formula; symmetry; method; result
ZnAl₂Se₃S; P1, #1; DFT-r2SCAN; "conduction-band Fröhlich electron–phonon coupling constant 0.588; E_b (electron polaron) 23 meV; electron polaron mass 0.27 mₑ; mean longitudinal optical phonon energy 39 meV"
B1 AgBr; -; DFT-r2SCAN; "conduction-band Fröhlich electron–phonon coupling constant 1.52; E_b (electron polaron) 24 meV; electron polaron mass 0.29 mₑ; α_h 2.99; polaron binding energy for holes 49 meV; hole-polaron mass m_pol 1.4 mₑ"
Zn₂GaO₂N; Cmc2₁, #36; DFT-r2SCAN; "conduction-band Fröhlich electron–phonon coupling constant 0.662; E_b (electron polaron) 48 meV; electron polaron mass 0.21 mₑ; α_h 2.07; polaron binding energy for holes 153 meV; hole-polaron mass m_pol 2.8 mₑ"
TbVO4; I41/amd; DFT-r2SCAN; "conduction-band Fröhlich electron–phonon coupling constant 2.68; E_b (electron polaron) 171 meV; electron polaron mass 2.0 mₑ; α_h 5.73; mean longitudinal optical phonon energy 62 meV"
IrPS; P213; DFT-r2SCAN; "conduction-band Fröhlich electron–phonon coupling constant 0.161; E_b (electron polaron) 7.9 meV; electron polaron mass 0.58 mₑ; α_h 0.171; polaron binding energy for holes 8.4 meV; hole-polaron mass m_pol 0.63 mₑ"
ZnScAlS₄; Imma, #74; DFT-r2SCAN; "conduction-band Fröhlich electron–phonon coupling constant 0.858; E_b (electron polaron) 42 meV; electron polaron mass 0.44 mₑ; α_h 1.14; polaron binding energy for holes 56 meV; hole-polaron mass m_pol 0.73 mₑ"